crystal, space group, functional, result
orthorhombic FePd2Se2, "Ibam, orthorhombic", r²SCAN, maximum sphere-projected spin moment 2.75 μB
monoclinic Bi4MnS7, "C2/m, monoclinic", r²SCAN, maximum sphere-projected spin moment 4.30 μB
monoclinic Co2(TeO3)Cl2, "P2_1/m, monoclinic", r2SCAN+U+rVV10, maximum sphere-projected spin moment 2.58 μB; relative energy of the lowest-lying non-altermagnetic spin structure (lowest altermagnet taken as zero) -12 meV per magnetic atom
monoclinic Ag(BF4)2, "C2/m, monoclinic", r2SCAN+rVV10, maximum sphere-projected spin moment 0.60 μB
CePd2Ga, Pnma, r²SCAN, maximum sphere-projected spin moment 0.93 μB; relative energy of the lowest-lying non-altermagnetic spin structure (lowest altermagnet taken as zero) -6.2 meV per magnetic atom
tetragonal GdB2C2, "P4/mbm, tetragonal", r²SCAN, maximum sphere-projected spin moment 7.00 μB; average spin splitting within 1 eV below the valence band maximum 0.005 eV; average spin splitting in the lowest 1 eV of unoccupied states 0.018 eV; maximum current spin polarization 0.0 %; relative energy of the lowest-lying non-altermagnetic spin structure (lowest altermagnet taken as zero) 2.6 meV per magnetic atom
orthorhombic GaPaV2O8, "Cmmm, orthorhombic", r²SCAN, maximum sphere-projected spin moment 0.74 μB
orthorhombic Ce3Sn7, "Cmmm, orthorhombic", r²SCAN, maximum sphere-projected spin moment 0.98 μB
Zr5TiAl3, P63/mcm, r²SCAN, maximum sphere-projected spin moment 1.18 μB; relative energy of the lowest-lying non-altermagnetic spin structure (lowest altermagnet taken as zero) -5.2 meV per magnetic atom
trigonal CsTlWCl6, "P312, trigonal", r2SCAN+U+rVV10, maximum sphere-projected spin moment 1.27 μB
tetragonal V2PdPt9, "P4/mmm, tetragonal", r²SCAN, maximum sphere-projected spin moment 1.38 μB
tetragonal BaV2As2, "I4/mmm, tetragonal", r²SCAN, maximum sphere-projected spin moment 1.55 μB
Mg2Al3CrS8, R-3m, r²SCAN, maximum sphere-projected spin moment 2.77 μB
tetragonal AlRh2O6, "P4_2/mnm, tetragonal", r²SCAN, maximum sphere-projected spin moment 0.30 μB; relative energy of the lowest-lying non-altermagnetic spin structure (lowest altermagnet taken as zero) -0.3 meV per magnetic atom
orthorhombic YCoGa, "Pnma, orthorhombic", r²SCAN, maximum sphere-projected spin moment 1.48 μB; average spin splitting within 1 eV below the valence band maximum 0.048 eV; average spin splitting in the lowest 1 eV of unoccupied states 0.057 eV; maximum current spin polarization 16 %; relative energy of the lowest-lying non-altermagnetic spin structure (lowest altermagnet taken as zero) 12 meV per magnetic atom
W7Mn, R-3m, r²SCAN, maximum sphere-projected spin moment 3.02 μB